Computed values

Crystal & Space group & Theory & Result \\
\hline
TiFeGa5 & P4/mmm & r2SCAN & electron occupation of the 4p subshell per gallium atom 2.1; occupied Ga 4p band center relative to the Fermi level -4.39 eV \\
Cu4CrTe4 & I-42m & r2SCAN & electron occupation of the 3d subshell per copper atom 9.8; occupied Cu 3d band center relative to the Fermi level -2.65 eV; electron occupation of the 3d subshell per chromium atom 5.0; occupied Cr 3d band center relative to the Fermi level -1.85 eV; electron occupation of the 5s subshell per tellurium atom 1.8; occupied Te 5s band center relative to the Fermi level -11.65 eV \\
Ni5Pt4Cu intermetallic & C2/m, monoclinic & r2SCAN & electron occupation of the 3d subshell per nickel atom 8.7; occupied Ni 3d band center relative to the Fermi level -2.05 eV; electron occupation of the 5d subshell per platinum atom 9.0; occupied Pt 5d band center relative to the Fermi level -3.68 eV; electron occupation of the 3d subshell per copper atom 9.7; occupied Cu 3d band center relative to the Fermi level -2.62 eV \\
copper chromium plutonium oxide (CuCr2PuO8) & Cmmm, orthorhombic & r²SCAN+U & electron occupation of the 3d subshell per copper atom 9.1; occupied Cu 3d band center relative to the Fermi level -3.42 eV; electron occupation of the 3d subshell per chromium atom 4.0; occupied Cr 3d band center relative to the Fermi level -3.22 eV; electron occupation of the 6d subshell per plutonium atom 1.5; occupied Pu 6d band center relative to the Fermi level -4.78 eV \\
niobium indium gallium boride (Nb4InGaB2) & P-6m2, hexagonal & r2SCAN & electron occupation of the 4s subshell per gallium atom 1.2; occupied Ga 4s band center relative to the Fermi level -6.00 eV; electron occupation of the 4p subshell per gallium atom 2.1; occupied Ga 4p band center relative to the Fermi level -2.43 eV; electron occupation of the 2p subshell per boron atom 2.4; occupied B 2p band center relative to the Fermi level -2.92 eV \\
Rb2TcBrCl5 & I4mm & r²SCAN+rVV10 & electron occupation of the 4p subshell per rubidium atom 6.0; rubidium 4p band centre (filled states only, valence band top at zero) -9.05 eV; electron occupation of the 4d subshell per technetium atom 5.1; technetium 4d band centre (filled states only, valence band top at zero) -2.75 eV; electron occupation of the 4p subshell per bromine atom 5.4; bromine 4p band centre (filled states only, valence band top at zero) -1.49 eV \\
NiCu4Zn15 intermetallic & P4/mmm, tetragonal & r2SCAN & electron occupation of the 3d subshell per nickel atom 9.1; occupied Ni 3d band center relative to the Fermi level -1.87 eV; electron occupation of the 3d subshell per copper atom 9.8; occupied Cu 3d band center relative to the Fermi level -3.69 eV; electron occupation of the 3d subshell per zinc atom 10; occupied Zn 3d band center relative to the Fermi level -8.04 eV \\
Sc4InBiO & Cmcm & r2SCAN & electron occupation of the 3d subshell per scandium atom 1.8; occupied Sc 3d band center relative to the Fermi level -2.10 eV; electron occupation of the 5s subshell per indium atom 1.3; occupied In 5s band center relative to the Fermi level -6.02 eV; electron occupation of the 5p subshell per indium atom 2.9; occupied In 5p band center relative to the Fermi level -1.83 eV \\
Ba4Ga2O7 & P21/c & r2SCAN & electron occupation of the 5p subshell per barium atom 5.9; barium 5p band centre (filled states only, valence band top at zero) -10.62 eV; electron occupation of the 4s subshell per gallium atom 0.5; gallium 4s band centre (filled states only, valence band top at zero) -4.62 eV; electron occupation of the 4p subshell per gallium atom 0.8; gallium 4p band centre (filled states only, valence band top at zero) -2.40 eV \\
Hf2MoAl intermetallic & Fm-3m, cubic & r2SCAN & electron occupation of the 5d subshell per hafnium atom 3.0; occupied Hf 5d band center relative to the Fermi level -1.95 eV; electron occupation of the 4d subshell per molybdenum atom 5.5; occupied Mo 4d band center relative to the Fermi level -1.54 eV; electron occupation of the 3p subshell per aluminum atom 2.4; occupied Al 3p band center relative to the Fermi level -2.58 eV \\
Ba3Pd2Bi4 intermetallic & C2/m, monoclinic & r²SCAN+rVV10 & electron occupation of the 6p subshell per bismuth atom 4.0; occupied Bi 6p band center relative to the Fermi level -2.35 eV \\
C20H14F4O4 & P-1 & r²SCAN+rVV10 & electron occupation of the 2p subshell per fluorine atom 5.3; fluorine 2p band centre (filled states only, valence band top at zero) -5.58 eV \\
rubidium nickel platinum sulfide (Rb2Ni2PtS4) & Fmmm, orthorhombic & r2SCAN & electron occupation of the 3p subshell per sulfur atom 4.7; sulfur 3p band centre (filled states only, valence band top at zero) -3.60 eV \\
magnesium tin antimonide (Mg14SnSb) & P-6m2, hexagonal & r2SCAN & electron occupation of the 5p subshell per antimony atom 4.7; occupied Sb 5p band center relative to the Fermi level -3.43 eV \\
Sr3Pd7Au2 intermetallic & R-3m, rhombohedral & r2SCAN & electron occupation of the 4d subshell per palladium atom 9.5; occupied Pd 4d band center relative to the Fermi level -2.39 eV; electron occupation of the 5d subshell per gold atom 9.8; occupied Au 5d band center relative to the Fermi level -4.24 eV \\
titanium nickel silicide (TiNi2Si3) & I4/mmm, tetragonal & r2SCAN & electron occupation of the 3d subshell per titanium atom 2.9; occupied Ti 3d band center relative to the Fermi level -1.97 eV; electron occupation of the 3d subshell per nickel atom 8.9; occupied Ni 3d band center relative to the Fermi level -3.02 eV; electron occupation of the 3p subshell per silicon atom 3.0; occupied Si 3p band center relative to the Fermi level -4.46 eV \\
La2MnIr3 & R-3m & r2SCAN & electron occupation of the 5d subshell per iridium atom 8.0; occupied Ir 5d band center relative to the Fermi level -2.67 eV \\
uranium rhodium silicide (U2RhSi3) & P6/mmm, hexagonal & r2SCAN & electron occupation of the 6d subshell per uranium atom 2.7; occupied U 6d band center relative to the Fermi level -3.06 eV; electron occupation of the 5f subshell per uranium atom 2.9; occupied U 5f band center relative to the Fermi level -0.66 eV; electron occupation of the 4d subshell per rhodium atom 8.3; occupied Rh 4d band center relative to the Fermi level -3.22 eV \\
Al2 Co1 Fe1 Ir2 Zr2 & P-4m2, tetragonal & r2SCAN & electron occupation of the 4d subshell per zirconium atom 3.1; occupied Zr 4d band center relative to the Fermi level -3.22 eV; electron occupation of the 3d subshell per iron atom 7.0; occupied Fe 3d band center relative to the Fermi level -1.57 eV; electron occupation of the 3d subshell per cobalt atom 7.8; occupied Co 3d band center relative to the Fermi level -2.17 eV \\
Mg2Co intermetallic & I4/mcm, tetragonal & r2SCAN & electron occupation of the 3d subshell per cobalt atom 8.1; occupied Co 3d band center relative to the Fermi level -1.78 eV \\
Sc4NiRu intermetallic & P4/mmm, tetragonal & r2SCAN & electron occupation of the 3d subshell per scandium atom 1.8; occupied Sc 3d band center relative to the Fermi level -1.77 eV; electron occupation of the 3d subshell per nickel atom 8.9; occupied Ni 3d band center relative to the Fermi level -2.24 eV; electron occupation of the 4d subshell per ruthenium atom 7.5; occupied Ru 4d band center relative to the Fermi level -2.31 eV \\
ScNi5 intermetallic & F-43m, cubic & r2SCAN & electron occupation of the 3d subshell per scandium atom 2.0; occupied Sc 3d band center relative to the Fermi level -2.38 eV; electron occupation of the 3d subshell per nickel atom 8.8; occupied Ni 3d band center relative to the Fermi level -2.04 eV \\
BaPtSn3 intermetallic & I4mm, tetragonal & r2SCAN & electron occupation of the 5p subshell per tin atom 2.8; occupied Sn 5p band center relative to the Fermi level -3.04 eV \\
calcium cobalt oxide (CaCo2O4) & I41/a, tetragonal & r²SCAN+U & electron occupation of the 3d subshell per cobalt atom 7.0; cobalt 3d band centre (filled states only, valence band top at zero) -3.37 eV; electron occupation of the 2p subshell per oxygen atom 5.1; oxygen 2p band centre (filled states only, valence band top at zero) -2.62 eV \\